| Crystal | Symmetry | Case | Method | Remark | Electron effective mass [m0] |
|---|---|---|---|---|---|
| monoclinic Ge₂BiSb₃Te₈ | Pm | sheet, 1 layer | rev-vdW-DF2 | - | 0.09 |
| trigonal InGa₅As₅Sb | P3m1 | - | hybrid DFT (HSE06) | doubtful: the gap is so narrow that the bands may be inverted | 0.04 |
| monoclinic ordered Ba₀.₅Sr₀.₅S₃ | C2 | 1 + 1 superlattice | DFT (PBEsol) | - | 0.85 |
| MgCdI4 | R-3m | - | r2SCAN+rVV10 | - | 0.67 |
| CaCo2(P2O7)2 | P1 | - | r2SCAN+U | - | 31.00 |
| tetragonal Zn₂SnSe₄ | I-42m | - | r2SCAN+rVV10 | - | 0.20 |
| Hf2Pt2InBi | I-42d | - | DFT (r2SCAN) | - | 0.74 |
| tetragonal Sc₃Y₂N₅ | I4/mmm | - | MGGAC | doubtful | 0.25 |
| tetragonal cobalt gallate | P4₁22 | - | r2SCAN+U | - | 0.29 |
| Rb6O2Se | P31m | - | r2SCAN+rVV10 | - | 0.36 |
| tetragonal ordered CuIn₀.₅Al₀.₅Se₂ | I-4 | - | r2SCAN+rVV10 | - | 0.12 |
| monoclinic C₅H₄N₂O₂ | P2₁/m | -2% uniaxial strain along [010] | rVV10 | doubtful | 2.97 |
| tetragonal MnHfTiO₆ | P4₂nm | - | r2SCAN+U | - | 1.60 |
| monoclinic Nb₂MoO₆ | P2/c | - | r2SCAN+U | - | 2.10 |
| CsSn | P-43n | - | DFT (r2SCAN) | - | 2.50 |
| monoclinic K₃BrF₆ | P2₁/c | - | DFT (r2SCAN) | - | 34.00 |
| orthorhombic manganese molybdate | Cmcm | - | r2SCAN+U | - | 8.50 |
| orthorhombic Pm(SO₄)F | Pnma | - | DFT (r2SCAN) | - | 1.40 |
| rhombohedral ordered Cd₀.₂₅Zn₀.₇₅Se₀.₇₅Te₀.₂₅ | R3m | on the lattice of MgZn3Se3Te | DFT (r2SCAN) | - | 0.12 |
| Na3Sr3Zn3BiAs2 | Imm2 | - | r2SCAN+D4 | - | 0.27 |
| Na3MnTi2S6 | P-1 | - | DFT (r2SCAN) | - | 1.90 |
| LuScIn2N4 | Cmmm | - | DFT (PBEsol) | doubtful: the gap is so narrow that the bands may be inverted | 0.06 |
| trigonal ordered Al₀.₅Ga₀.₅N | P3m1 | - | hybrid DFT (HSE06) | - | 0.26 |
| rhombohedral Na₂PbGeBr₆ | R3 | - | r2SCAN+rVV10 | - | 0.79 |